Calculated properties

monoclinic SnTa2ZrSe8 (P2/m), +1% axial strain in the [010] direction
functional: rev-vdW-DF2
average volume per atom: 25 Å3/atom

calcium ferrite-type strontium scandate
functional: r2SCAN shifted to the HSE06 gap
refractive index along the a axis at 589 nm: 1.98
index of refraction along b at a wavelength of 589 nm: 2.03
refractive index nc at 589 nm: 2.01

cubic Ir3Os (Pm-3m)
functional: r2SCAN
average volume per atom: 14 Å3/atom

Li8USe6 (R-3)
functional: r2SCAN
enthalpy of formation: -1.5 eV/atom

tetragonal SnAg2SrSi (I4mm)
functional: r2SCAN
absorption cross section per particle volume (C_abs/V) for a small sphere immersed in water, 400 to 700 nm: 17 μm²/μm³
absorption cross section per particle volume (C_abs/V) for a small sphere immersed in water, 700 to 1350 nm: 11 μm²/μm³

rhombohedral Mg6LuKS8 (R-3m)
functional: r2SCAN
κ_lat along the a axis at 300 K from the phonon Boltzmann equation in r2SCAN: 13.15 W/(m K)
κ_lat,b (300 K, BTE, r2SCAN): 13.15 W/(m K)
lattice contribution to the c-axis thermal conductivity at 300 K from Boltzmann transport theory at the r2SCAN level: 2.47 W/(m K)
MFP below which phonons contribute 50% of κ_lat at 300 K (r²SCAN, BTE): 30.0 nm
lattice contribution to the thermal conductivity at 300 K (directional average, single isotope per element, r2SCAN + BTE): 9.93 W/(m K)
r2SCAN BTE 4ph share of heat-carrying phonon scattering at T = 300 K: 11.0 %

rhombohedral TiMnBa2O6 (R-3m), calculated at 600 K
functional: r2SCAN+U
phononic part of the thermal conductivity: 3.0 W/(m K)
isotopically pure lattice thermal conductivity: 3.0 W/(m K)
lattice thermal conductivity including grain-boundary scattering (100 nm grains): 2.5 W/(m K)
thermal diffusivity of the lattice: 1.0 mm²/s
ρc_v: 2.98 MJ/(m³ K)
anharmonic linewidth/frequency (heat-capacity-weighted, %): 4.5

hexagonal AlInO3 (P63/mmc), H in an interstitial position
functional: the study of a defect in DD-RSH-CAM (with r2SCAN's lattice and size correction)
DD-RSH-CAM acceptor transition level of the defect relative to the valence band maximum: 4.87 eV
DD-RSH-CAM depth of the defect's deepest level from the nearer band edge: 0.71 eV
EC − ED of interstitial hydrogen (DD-RSH-CAM): 0.71 eV
H⁺ interstitial formation energy for EF at the top of the valence band (DD-RSH-CAM, chemical potential set by H2 gas): -2.71 eV

orthorhombic RhNiFeV (Pmmm)
functional: r2SCAN
Rh 4d electron count per atom (filled states): 8.4
occupied Rh 4d band center relative to the Fermi level: -3.35 eV

orthorhombic Sn2LiBr6 (Pnnm)
functional: r2SCAN+rVV10
tin 5s density of states at the Fermi energy per eV per tin atom: 0.48
tin 5p density of states at the Fermi energy per eV per tin atom: 0.043
bromine 4p density of states at the Fermi energy per eV per bromine atom: 0.29

monoclinic AuRhBa3 (P21/m)
functional: r2SCAN
unscreened intraband plasma energy: 2.08 eV
lowest principal unscreened plasma frequency: 1.52 eV
lowest plasmon frequency: 8.02 eV
solar-weighted absorptance of an optically thick sample: 54 %
daylight transmittance of a 10 nm film: 37 %
width of the energy range where the principal components of Re ε differ in sign: 0.00 eV

Ca2GaGe3 (Cm)
functional: r2SCAN
DOS at the Fermi level: 0.34 per eV per atom

Cu2ZnSi0.125Sn0.875S4 (Pmn21), random mixed crystal
functional: r2SCAN
alloy formation energy relative to the end members: 3.4 meV atom⁻¹
regular-solution interaction parameter: 0.246 eV per shared site
ρ_calc: 4.54 g/cm³
excess volume relative to Vegard's law: 0.0 %

tetragonal Co2RuTa (I4/mmm)
functional: WC
near-Fermi-level density of states (DOS, window half-width ≈ 0.2 eV): 0.810 states/eV per atom
mean Fermi speed: 3.025 10⁵ m/s

wurtzite aluminum antimonide, Sm dopant on an Al site, optimal growth conditions for forming the defect
functional: r2SCAN+rVV10 with HSE06 band edges
defect formation enthalpy with the Fermi energy at midgap: 2.38 eV

MgLa2Au3Ga4 (P-4m2), neutral Ga vacancy (site 3 of 3), 30-atom cell
functional: AM05
near-Fermi-level density of states (DOS, window half-width ≈ 0.4 eV): 0.532 states/eV per atom

orthorhombic Pt5Ca2Si3 (Ibam)
functional: r2SCAN
enthalpy of formation: -1.0 eV/atom

rhombohedral dysprosium oxyfluoride, F on the O site, optimal growth conditions for forming the defect
functional: r2SCAN with HSE06 band edges
charge-state +1 formation energy (EF at the VB maximum): -4.67 eV

amorphous Sn0.46In0.27Al0.16Zn0.11O1.68
functional: r2SCAN+rVV10
remark: a learned potential made the glass; this method failed its lab check; its conductivities tend to be low
κAF(300 K): 0.819 W/(m K)
thermal diffusivity (300 K): 0.327 mm²/s

Fr2UBr6 (Fm-3m)
functional: r2SCAN+U
average volume per atom: 40 Å3/atom

cubic IrCaSr2O6 (Fm-3m)
functional: r2SCAN
Ir 5d electron count per atom (filled states): 5.9
Ir 5d-band center vs. VBM (occupied states): -5.38 eV
O 2p electron count per atom (filled states): 5.1
O 2p-band center vs. VBM (occupied states): -2.82 eV

orthorhombic Ag2LaBa (Pmn21)
functional: r2SCAN
minimum Ag–Ag interatomic distance: 3.06 Å
nearest-neighbour La–Ag distance: 3.11 Å
nearest-neighbour Ba–Ag distance: 3.40 Å

hexagonal tungsten disulphide (P-6m2)
functional: r2SCAN
remark: signs depend on the cell's orientation
second-order nonlinear coefficient d22: 6.24 pm/V

orthorhombic AlInSr2S5 (Cmc21)
functional: r2SCAN
electron–LO-phonon coupling constant αe: 1.78
conduction-band polaron binding energy: 53 meV
electron polaron effective mass: 0.54 m₀
αh: 3.71
E_bind of the hole polaron: 112 meV
hole polaron effective mass: 4.3 m₀

trigonal PtMo2S6 (P-3m1), at the lattice parameters of Zr2PtS6
functional: PBEsol+DMFT
largest lasting magnetic moment of any d shell in the paramagnetic regime: 0.974 μB
largest instantaneous d-electron local moment: 2.068 μB
quasi-particle mass in units of the bare band mass: 1.898

15R-zinc sulphide, -3% axial strain in the [1-100] direction
functional: PBEsol
min. optical phonon freq. at Γ (imag. as negative): 46.71 cm^-1
orientationally averaged electronic relative permittivity εr,∞: 6.058
isotropically averaged refractive index n(λ → ∞): 2.461
experiment: unstrained ZnS (cubic, F-43m): electronic permittivity 5.13; unstrained ZnS (phase not stated): refractive index 2.4 (Ag-activated)

hexagonal Bi3TeO9B (P63), p-type conduction
functional: HSE06 + spin-orbit coupling
Seebeck coefficient at 900 K and a carrier concentration of 1e+18 cm⁻³: 754 μV/K
Seebeck coefficient at 900 K and a carrier concentration of 1e+19 cm⁻³: 555 μV/K
Seebeck coefficient at 900 K and a carrier concentration of 1e+20 cm⁻³: 359 μV/K
Seebeck coefficient at 900 K and a carrier concentration of 1e+21 cm⁻³: 174 μV/K

rhombohedral Hf5CN4 (R-3m)
functional: HSE06
computed band gap: 0.0 eV

Eu5Cr2O12 (C2/m)
functional: r2SCAN
nearest-neighbour Cr–O distance: 1.83 Å
nearest-neighbour Eu–O distance: 2.31 Å

MgZnMoO4 (Imma)
functional: HSE06
computed band gap: 1.6 eV

Co5Pt (Amm2)
functional: r2SCAN
plasma frequency: 5.83 eV
rms electron group velocity at EF: 4.36 ×10⁵ m/s
product of resistivity and mean free path: 8.56 ×10⁻¹⁶ Ω m²
minimum unscreened plasma frequency: 5.51 eV
highest plasma frequency ωp in any direction: 6.26 eV
resistivity–mean free path product along the best axis: 7.00 ×10⁻¹⁶ Ω m²

monoclinic Al2Bi5O12 (C2/m)
functional: r2SCAN
principal EFG component Vzz at the Al site: 1.11 ×10²¹ V/m²
asymmetry parameter η of the Al EFG tensor: 0.92
magnitude of e²qQ/h at the Al site: 3.93 MHz
highest zero-field quadrupole resonance frequency of the Al nuclei: 1.05 MHz